First-principles data

crystal & symmetry & system & functional & remark & result \\
\hline
berlinite-type gallium orthophosphate & - & absolute temperature 300 K & DFT-r2SCAN & - & frequency at 50% cumulative lattice thermal conductivity for 100 nm grains 59 1/cm; frequency at 90% cumulative lattice thermal conductivity for 100 nm grains 152 1/cm \\
BaFe2(PO4)2 & P1 & - & DFT-HSE06 & - & high-frequency relative permittivity 3.13; refractive index (RI) 1.77; Δn 0.085; below-bandgap Fresnel reflectance 0.077; electronic polarizability volume 16.0 Å³ per formula unit \\
Mg2MnCdSeTe3 & No. 6 & - & PBEsol+SOC & not the ground state & highest spin moment of any atom 4.276 μ_B; max. abs. orbital moment on a single atom 0.022 μ_B \\
Sr2Cu4InSn3 & No. 115 & - & DFT-r2SCAN & - & electron occupation of the 3d subshell per copper atom 9.8; centre of gravity of the occupied Cu 3d states with respect to the Fermi energy -3.14 eV; electron occupation of the 5s subshell per indium atom 1.4; centre of gravity of the occupied In 5s states with respect to the Fermi energy -5.52 eV; electron occupation of the 5p subshell per indium atom 2.5; centre of gravity of the occupied In 5p states with respect to the Fermi energy -2.81 eV \\
RbLuSe2 (11-20) with a tetragonal PbTiO3 (100) overlayer & - & - & r2SCAN+rVV10 with HSE06 band edges & - & ΔEv (PbTiO3 relative to RbLuSe2) -1.48 eV; ΔEc (PbTiO3 relative to RbLuSe2) -1.27 eV \\
W3MoO12 & No. 107 & ε_biax = -1% in the (110) plane & DFT-PBEsol & - & energy difference ΔE with respect to the unstrained lattice 2.405 meV/atom; avg. in-plane stress (+ = tension) -2.545 GPa \\
TiNb2Cu & No. 99 & - & DFT-r2SCAN & - & E_form 0.0 eV/atom \\
Sc3MnC3 & No. 63 & - & DFT-HSE06 & - & calculated energy gap 0.0 eV \\